Formula  Space group  Case  Method  Result
Zr3SnSe6Te2  No. 1  under 3 GPa  r²SCAN+D3(BJ)  longest Se–X distance (X = first-shell neighbor) 2.826 Å; ΔV/V_0 -7.989 %
CoSe2  No. 12  under 6 GPa  r2SCAN  longest Se–X distance (X = first-shell neighbor) 2.526 Å; ΔV/V_0 -5.183 %
Sc2Se2Te  No. 71  (100) biaxial strain, ε = +0.5%  r2SCAN  longest Se–X distance (X = first-shell neighbor) 2.715 Å; out-of-plane strain normal to (100) -0.241 %
Nb4C2SeSTe2  Cm  +1% biaxial strain in the (100) plane  r²SCAN+D3(BJ)  longest Se–X distance (X = first-shell neighbor) 2.625 Å; out-of-plane strain normal to (100) -0.501 %